Simulation summary

* ScAl3(100)/LaZn(110) junction: r2SCAN+rVV10 work of separation W_sep 2.25 J/m2, shortest interatomic distance across the interface 2.59 Å, contact potential across the interface 1.22 eV
* V6AlSb (space group #200): DFT (r2SCAN) ε2^inter(0.5 eV) 78, ε2^inter(0.75 eV) 60, ε2^inter(1 eV) 49, ε2^inter(1.25 eV) 37, ε2^inter(1.5 eV) 31, ε2^inter(2 eV) 30
* Sc2MgHf (space group #166): DFT (r2SCAN) minimum Sc–Hf interatomic distance 3.15 Å, nearest-neighbour Mg–Mg distance 3.23 Å
* Ni2Pt3Zn (space group #123): DFT (r2SCAN) elastic constant C11 352 GPa, elastic constant C12 112 GPa, elastic constant C13 179 GPa, elastic constant C33 270 GPa, elastic constant C44 106 GPa, elastic constant C66 71.8 GPa
* non-crystalline (ZnO)0.876(In2O3)0.124: r2SCAN+rVV10 (remark: a learned potential made the glass) mass density 5.85 g/cm3
* In4NAs3 (space group #38), -0.75% (001) biaxial strain: DFT (r2SCAN) lowest zone-center optical phonon frequency (negative if imaginary) 38.45 1/cm
* Ba2InGeSe5 (space group #36): r2SCAN+rVV10 Fermi-level density of states 0.24 per eV per atom
* La2Y3ScTe6 (space group #12): r2SCAN+rVV10 bulk modulus K 65 GPa
* ordered CdS0.6Se0.4 (space group #166): PET-MAD-S 1.6 (machine-learned potential) volume 21 Å³/atom
* Ca2LuReO6 (space group P21/c): DFT (r2SCAN) Bader volume averaged over Ca sites 11.8 Å³, Bader volume averaged over Lu sites 11.4 Å³, Bader volume averaged over Re sites 10.3 Å³, Bader volume averaged over O sites 13.4 Å³
* Zr5BN4 (space group #87): DFT (r2SCAN) reflectance at 450 nm 29 %, reflectance at 550 nm 31 %, reflectance at 633 nm 45 %, reflectance at 650 nm 49 %
* Gd3InO6 (space group #36): r2SCAN and HSE06 static dielectric constant ε0 16
* Sr2CuRuO6 (space group #8): DFT (r2SCAN) elastic constant C44 27.1 GPa, elastic constant C55 63.6 GPa, elastic constant C66 39.1 GPa, elastic constant C15 -12.3 GPa, elastic constant C25 7.0 GPa, elastic constant C35 3.5 GPa
* TiNiPdZn (space group #119): DFT (r2SCAN) average interband dielectric loss factor ε″ over the 800–2500 nm band 34
* YSF (space group P63/mmc): DFT (r2SCAN) (remark: has imaginary modes; without LO-TO splitting) maximum zone-center phonon frequency (no LO-TO splitting) 496 1/cm
* K2Ni2USe4 (space group #2): DFT (r2SCAN) spin polarization P at the Fermi energy -100 %
* La2Ni2Zn3Al (space group #8), (100) facet, half a plane of La termination above La and ZnAl: DFT (r2SCAN) work function φ 2.5 eV
* GdFeO3-type YTiO3: MS2 spin magnetic moment of Ti 0.65 μB; vs experiment: ordered moment = 0.77 μB (powder, for Ti, low temperature, neutron diffraction)
* zinc-blende BN, V_{N}-O_{N} complex: hybrid DFT (HSE06) (remark: O_N–v_N can rearrange into a lower defect) metastable (2+/1+) double donor level above the valence band 3.17 eV, metastable (2+/1+) double donor level below the conduction band 2.62 eV, metastable (1+/0) donor level above the valence band 2.90 eV, metastable (1+/0) donor level below the conduction band 2.89 eV
* Pr2Ni2Sn (space group Immm): DFT (r2SCAN) ε2^inter(0.5 eV) 51, ε2^inter(0.75 eV) 40, ε2^inter(1 eV) 33, ε2^inter(1.25 eV) 28, ε2^inter(1.5 eV) 26, ε2^inter(2 eV) 22
* SnGa4S7 (space group #7): DFT-PBEsol calculated band gap 2.3 eV; vs experiment: band gap = 3.1 eV (monoclinic)
* TlAlSe2 (space group #140): GW (G0W0@r2SCAN) calculated band gap 1.6 eV
* ordered Ga0.5Al0.5As0.25P0.5Sb0.25 (space group #35): PET-OMAD-S (machine-learned potential) Hill shear modulus 37.11 GPa, polycrystalline Young's modulus (Hill) 94.08 GPa, highest phonon frequency at q = 0 for the cell used in the calculation 401.4 1/cm, alloy formation enthalpy from the Cmm2 parent compounds Ga2Al2As3Sb and Ga2Al2P3Sb 2.414 meV per atom, polycrystalline Poisson's ratio ν (Hill average) 0.268, Vickers hardness predicted by an empirical model 5.603 GPa
* sarcopside-type Co3(PO4)2, at T = 600 K: r2SCAN+U a-axis phonon thermal conductivity κph 2.2 W/(m·K), phonon thermal conductivity along b 2.8 W/(m·K), lattice part of the thermal conductivity along c 2.1 W/(m·K)
* Mn3Ge2 (space group #166): DFT (r2SCAN) maximum local magnetic moment 3.21 μB, net magnetization 0.00 T, unsigned degree of spin polarisation at EF 0.00 %, energy by which FM order is favored over the best competing order -96 meV per magnetic atom
* BaAg2Hg2O4 (space group P4/nbm), holes: r2SCAN + spin-orbit coupling thermoelectric power at 900 K and a carrier density of 1e+18 cm⁻³ 718 μV K⁻¹, thermoelectric power at 900 K and a carrier density of 1e+19 cm⁻³ 521 μV K⁻¹, thermoelectric power at 900 K and a carrier density of 1e+20 cm⁻³ 326 μV K⁻¹, thermoelectric power at 900 K and a carrier density of 1e+21 cm⁻³ 149 μV K⁻¹
* SnW3(PO4)6 (space group #1): r2SCAN+U net magnetization 0.098 T
* A15 Nb3Ga: rSCAN calculated band gap 0.0 eV; vs experiment: band gap = 0 eV (A15, a metal, no gap)
* a-Co59Sc6B35: DFT (r2SCAN) (remark: a learned potential made the glass) mass density 7.26 g/cm3
* CeHgSbO (space group #129): DFT (r2SCAN) convex hull distance ΔE_hull 133 meV per atom, atomisation energy per atom 4.15 eV per atom, ρ 8.71 g/cm3, E_form (SOC) -1.710 eV per atom
* ScO2 (space group #12), N_{O}, 4i, frac. coords. 0.4 0 0.55, atomic μ fixed by the host's decomposition phases: r2SCAN with HSE06 band edges (remark: further charges may be stable) energy of formation for net charge +3 with the electron chemical potential at the VBM 2.09 eV, energy of formation for net charge +1 with the electron chemical potential at the VBM 2.22 eV, energy of formation for net charge 0 with the electron chemical potential at the VBM 4.20 eV, energy of formation for net charge -1 with the electron chemical potential at the VBM 6.70 eV
* Zn3Ga4Al2 (space group P3m1): DFT (r2SCAN) lightness in the CIE L*a*b* color space 97, a* (CIELAB colour) 0.00, CIELAB b* (+ yellow, − blue) 0.00, C* 0.00